Simulation summary

r²SCAN predicts that rhombohedral KBrF6 (R-3m) has a volume of the unit cell (hexagonal axes, 24 atoms) of 362.6 Å³. PET-OMAD-S (machine-learned potential) gives monoclinic AgSn2InTe4 (P2/m) a volume of the unit cell of 226.1 Å³, a number of formula units Z of 1 and a volume per atom of 28.26 Å³. optPBE-vdW gives rhombohedral In8NAs7 (R3) a cell volume V (hexagonal axes) of 1227 Å³ and a number of atoms in the cell of 48. r²SCAN gives tetragonal YPa2C3 (I4/mmm) a cell volume of 198.1 Å³, a number of atoms in the cell of 12 and a volume per atom of 16.51 Å³. r²SCAN gives cubic Ni4ZnGa3 (Im-3m) a volume of the unit cell (16 atoms) of 189.3 Å³. HSE predicts that Heusler ScCo2Sn (remark: doubtful) has a unit cell volume of 260.1 Å³, a number of formula units Z of 4 and a volume per atom of 16.25 Å³. r²SCAN predicts that monoclinic BaSbAsBi (Cm) has a unit cell volume (Z = 4) of 556.1 Å³. PET-MAD-S 1.6 (machine-learned potential) gives orthorhombic Pd2GeSi (Pmn2_1) a unit cell volume (8 atoms) of 123.9 Å³. AM05 predicts that A15 Ta3Si has a unit-cell volume (Z = 2) of 129.9 Å³. GGA-PBEsol gives trigonal Sn2GeSi5 (P3m1) a unit cell volume (8 atoms) of 189.2 Å³. GGA-PBEsol gives monoclinic In2AlBP4 (Cm) a unit-cell volume of 322.2 Å³, a number of atoms in the cell of 16 and a volume per atom of 20.14 Å³. r²SCAN gives tetragonal Pd5TlAl2 (P4/mmm) a unit cell volume (Z = 1) of 123.0 Å³. r²SCAN predicts that monoclinic TlAu2InS4 (P2/m) has a conventional cell volume of 199.0 Å³ and a number of formula units Z of 1. GGA-PBEsol gives Ti2GeO6 (C222) a volume of the conventional unit cell (18 atoms) of 338.1 Å³. r2SCANh gives rock-salt LuBi (Fm-3m) a cell volume (Z = 4) of 238.6 Å³. r²SCAN predicts that orthorhombic SrAgIn (Pnma) has a cell volume V of 325.7 Å³ and a number of atoms in the cell of 12. optB88-vdW predicts that YAgSSe (R-3m) has a volume of the unit cell (hexagonal axes, 24 atoms) of 566.5 Å³. r²SCAN gives cubic AuBiF6 (Fm-3m) a volume of the conventional unit cell of 649.5 Å³ and a number of atoms in the cell of 32. SevenNet-0 (machine-learned potential) gives V6Al2C (Immm) (remark: doubtful) a cell volume V (18 atoms) of 235.2 Å³. r²SCAN gives Ni3Pt2 (P4mm) a cell volume V of 253.4 Å³ and a number of atoms in the cell of 20. r²SCAN predicts that monoclinic Hf4C3 (C2/m) has a cell volume V of 199.6 Å³ and a number of formula units Z of 2. r2SCAN+rVV10 gives Cs2Cu2USe4 (C2/m) a volume of the conventional unit cell (18 atoms) of 494.5 Å³. r²SCAN gives Na5Hg2 (Ibam) a cell volume of 804.2 Å³ and a number of formula units Z of 4. HSE gives tetragonal CaAg6Sb2 (P4/mmm) a volume of the conventional unit cell (9 atoms) of 197.7 Å³. vdW-DF3-opt2 predicts that post-perovskite CaPtO3 has a cell volume V of 229.0 Å³ and a number of formula units Z of 4. r²SCAN gives tetragonal Cr8Ni (I4/mmm) a cell volume V of 203.4 Å³ and a number of formula units Z of 2. TM gives tetragonal BeCdGe2P4 (I-4) a unit cell volume (16 atoms) of 312.3 Å³ and a volume per atom of 19.52 Å³. revTPSS gives hexagonal AgSn (P6_3/mmc) a conventional cell volume of 89.49 Å³ and a number of atoms in the cell of 4. GGA-PBEsol predicts that hexagonal VB2 (P6_3/mmc) has a cell volume (Z = 4) of 98.13 Å³ and a volume per atom of 8.177 Å³. r²SCAN gives tetragonal LaTi2Ni (P4/mmm) a cell volume of 75.26 Å³, a number of atoms in the cell of 4 and a volume per atom of 18.81 Å³. GGA-PBEsol gives hexagonal LiC6 (P6/mmm) a unit cell volume (Z = 1) of 58.75 Å³. GGA-PBE gives β-NiAl a unit cell volume (2 atoms) of 24.22 Å³ and a volume per atom of 12.11 Å³.